Simulation summary

Crystal; Symmetry; Method; Result
Ru₂PdZn₉; P4/mmm, #123; DFT-r2SCAN; "real part ε1 of the complex permittivity for 633 nm light -2.8; ε2 at 633 nm 14"
Ca2Pt3InAl4; P-4m2; DFT-r2SCAN; "real part ε1 of the complex permittivity for 633 nm light -12; ε2 at 633 nm 15"
ScMg2Rh3; P-3m1; DFT-r2SCAN; "real part ε1 of the complex permittivity for 633 nm light -3.8; ε2 at 633 nm 16"
Cu10GaAl6; P-31m; DFT-r2SCAN; "real part ε1 of the complex permittivity for 633 nm light -4.8; ε2 at 633 nm 23"
SrAu2; I41/amd; DFT-r2SCAN; "real part ε1 of the complex permittivity for 633 nm light 0.85; ε2 at 633 nm 11"
YScNi2; Fm-3m; DFT-r2SCAN; "real part ε1 of the complex permittivity for 633 nm light -0.61; ε2 at 633 nm 9.0"
Sr₂ZnAl₄Si₃; P4̄m2, #115; DFT-r2SCAN; "real part ε1 of the complex permittivity for 633 nm light 5.0; ε2 at 633 nm 23"
Ba₂SnGeN; P2₁/m, #11; r²SCAN+rVV10; "real part ε1 of the complex permittivity for 633 nm light 7.6; ε2 at 633 nm 9.3"
ScRhAu₄; C2/m, #12; DFT-r2SCAN; "real part ε1 of the complex permittivity for 633 nm light 1.4; ε2 at 633 nm 21"
MnPdAuAl; F-43m; DFT-r2SCAN; "real part ε1 of the complex permittivity for 633 nm light -9.5; ε2 at 633 nm 4.6"
Ca₂MoNi₃P₄; P4̄m2, #115; DFT-r2SCAN; "real part ε1 of the complex permittivity for 633 nm light 1.0; ε2 at 633 nm 20"
LaAu2Zn4; Cmmm; DFT-r2SCAN; "real part ε1 of the complex permittivity for 633 nm light -6.7; ε2 at 633 nm 20"
Li2MgIr; P-43m; DFT-r2SCAN; "real part ε1 of the complex permittivity for 633 nm light -12; ε2 at 633 nm 19"
La₄GaPS₂; P2/m, #10; r²SCAN+rVV10; "real part ε1 of the complex permittivity for 633 nm light 0.86; ε2 at 633 nm 6.1"
Ni₅GaAl₄; P4/mmm, #123; DFT-r2SCAN; ε2 at 633 nm 6.5
CrB-type yttrium monosilicide; -; DFT-r2SCAN; "real part ε1 of the complex permittivity for 633 nm light 7.3; ε2 at 633 nm 15"
Sr₂BiZnO₅; Cmc2₁, #36; DFT-r2SCAN; "real part ε1 of the complex permittivity for 633 nm light 4.6; ε2 at 633 nm 1.5"
ScMgIr; I4mm, #107; DFT-r2SCAN; "real part ε1 of the complex permittivity for 633 nm light -0.57; ε2 at 633 nm 13"
LaYPTe; R3m, #160; r²SCAN+rVV10; "real part ε1 of the complex permittivity for 633 nm light 6.1; ε2 at 633 nm 6.4"
Ba₃ZnFe₂O₉; P3̄m1, #164; r²SCAN+U; "real part ε1 of the complex permittivity for 633 nm light 3.0; ε2 at 633 nm 4.4"
Hf3Zr5N2; Ibam; DFT-r2SCAN; "real part ε1 of the complex permittivity for 633 nm light -4.2; ε2 at 633 nm 17"
Ti₃SiN₂; P6₃/mmc, #194; DFT-r2SCAN; "real part ε1 of the complex permittivity for 633 nm light -13; ε2 at 633 nm 20"
Ca2InBiAs; P21/m; r²SCAN+rVV10; "real part ε1 of the complex permittivity for 633 nm light 2.2; ε2 at 633 nm 7.9"
Ti6CuP2; P-62m; DFT-r2SCAN; "real part ε1 of the complex permittivity for 633 nm light 0.83; ε2 at 633 nm 23"
FeIr₃Al₂; P4/mmm, #123; DFT-r2SCAN; "real part ε1 of the complex permittivity for 633 nm light 8.2; ε2 at 633 nm 17"
Zr₂NiSiP; P6₃/mmc, #194; DFT-r2SCAN; "real part ε1 of the complex permittivity for 633 nm light 4.2; ε2 at 633 nm 17"
Cs₂Ag₂Cl₅; P4/mmm, #123; r²SCAN+rVV10; "real part ε1 of the complex permittivity for 633 nm light 1.5; ε2 at 633 nm 1.0"
Zr₂AuP; R3̄m, #166; DFT-r2SCAN; "real part ε1 of the complex permittivity for 633 nm light 0.29; ε2 at 633 nm 15"
Cu₃Sn; I4/mmm, #139; DFT-r2SCAN; "real part ε1 of the complex permittivity for 633 nm light -12; ε2 at 633 nm 12"
Cu2GeTe2Se; Imm2; r²SCAN+rVV10; "real part ε1 of the complex permittivity for 633 nm light 5.2; ε2 at 633 nm 5.5"
Ge5SeS4; C2/m; DFT-r2SCAN; "real part ε1 of the complex permittivity for 633 nm light 19; ε2 at 633 nm 42"
LaZn₂AsN; Cmcm, #63; DFT-r2SCAN; "real part ε1 of the complex permittivity for 633 nm light 3.8; ε2 at 633 nm 6.0"